Simulation summary

trigonal ScAgSe2 [P-3m1] by DFT-PBEsol => volume of the conventional unit cell (Z = 1) 83.07 Å³, volume per atom 20.77 Å³
Mg2NiP2 [Pnma] by r2SCAN+rVV10 => unit cell volume 309.4 Å³, number of atoms in the cell 20
tetragonal Sn5SSe3Te [I4mm] by DFT-r2SCAN => volume of the conventional unit cell 567.3 Å³, number of formula units Z 2
hexagonal RbAlC4 [P6_222] by DFT-r2SCAN => cell volume (18 atoms) 520.2 Å³
Cu2InGaO4 [P2/m] by MS0 => unit cell volume (8 atoms) 99.20 Å³
orthorhombic Ti4Ni2Si3Ge [Amm2] by HSEsol => cell volume V (20 atoms) 271.2 Å³
Be3ZnS2Te2 [R3m] by DFT-r2SCAN => cell volume (hexagonal axes, Z = 3) 474.6 Å³
monoclinic Li3FeNbO5 [Cm] by DFT-HSE06 => cell volume V (Z = 2) 191.0 Å³